Simulation summary

Ca₂PtGa₃ [P6₃/mmc] / r2SCAN meta-GGA / reflectivity at 450 nm: 52 % / reflectivity at 550 nm: 53 % / reflectivity at 633 nm: 58 % / reflectivity at 650 nm: 59 %
CePt2In7 [I4/mmm] / r2SCAN meta-GGA / theoretical density: 9.47 g/cm^3
SrP₈N₁₄ [Cmcm] / r2SCAN meta-GGA / electron polaron coupling constant α: 2.02 / polaronic binding energy of a conduction electron: 168 meV / m*_pol (electron): 1.5 m_e / averaged LO-phonon energy ELO: 80 meV
CsKTi₂Br₈ [P-1] / r²SCAN+U+rVV10 / Ti magnetic moment: 0.84 Bohr magnetons
CoIr2 [Cmcm] / r2SCAN meta-GGA / modulus of rigidity (G): 172 GPa / Young's modulus E: 433 GPa / Poisson's ratio ν: 0.26 / theoretical density: 18.5 g/cm^3 / bulk modulus under hydrostatic loading: 298 GPa / elastic anisotropy (universal index): 0.37
(010)-oriented BaO₃ surface [Aea2], slab thickness = 10.7 Å / r²SCAN+D3(BJ) / surface ionization potential: 4.71 eV
Y₃Mg₃IrPd₂ [P-62m] / r2SCAN meta-GGA / CIE L*: 79 / a* value: 8 / CIE b*: 11 / CIE 1976 a,b chroma: 13
AgBiCu₂F₈ [I422] / r²SCAN+U / distance to the convex hull: 5 meV/atom / theoretical density: 6.14 g/cm^3 / formation energy E_f calculated with spin–orbit coupling (SOC): -1.961 eV atom⁻¹